ordered InSe0.75S0.25 [#8]
functional: MACE-MPA-0+D3(BJ) (machine-learned potential)
conventional cell volume (32 atoms): 941.1 Å³

MgAgBi intermetallic [#62]
functional: r2SCAN+rVV10
conventional cell volume: 282.7 Å³
number of atoms in the cell: 12

Eu2Pd3 intermetallic [#71]
functional: HISS
unit cell volume: 231.3 Å³
number of atoms in the cell: 10

tin oxide SnO2 [#87]
functional: r2SCAN
volume of the conventional unit cell: 362.2 Å³
number of formula units Z: 8

In5N2As3 [#44]
functional: HSE06
unit cell volume: 447.5 Å³
number of atoms in the cell: 20
volume per atom: 22.38 Å³

thallium tantalum oxide Tl2Ta4O11 [#15]
functional: r2SCAN
cell volume: 864.3 Å³
number of atoms in the cell: 68
volume per atom: 12.71 Å³

TaMoS4 [P-6m2]
functional: rev-vdW-DF2
unit cell volume: 111.2 Å³
number of atoms in the cell: 6
volume per atom: 18.53 Å³

MgGa5 [P-6m2]
functional: PBEsol
volume of the unit cell: 109.4 Å³
number of atoms in the cell: 6

MgGeBi2 [I-42d]
functional: MACE-MPA-0 (machine-learned potential)
unit cell volume (Z = 4): 564.7 Å³

cesium potassium bromide CsK2Br3 [#164]
functional: rev-vdW-DF2
volume of the conventional unit cell (Z = 1): 238.2 Å³

LaAl4 intermetallic [#139]
functional: r2SCAN
conventional cell volume (10 atoms): 212.2 Å³

Zr5AuSn3 [P63/mcm]
functional: SevenNet-l3i5 (machine-learned potential)
volume of the conventional unit cell (18 atoms): 398.8 Å³

Na4Mn4P3N [#63]
functional: r2SCAN
conventional cell volume (48 atoms): 852.5 Å³
volume per atom: 17.76 Å³

IBr [Cmcm]
functional: r2SCAN+rVV10
unit cell volume (8 atoms): 291.8 Å³

tantalum nitride Ta2N3 [#115]
functional: r2SCAN-L
conventional cell volume: 51.65 Å³
number of formula units Z: 1

Pb6S3SeTe2 [#12]
functional: r2SCAN
unit cell volume (Z = 2): 712.6 Å³
volume per atom: 29.69 Å³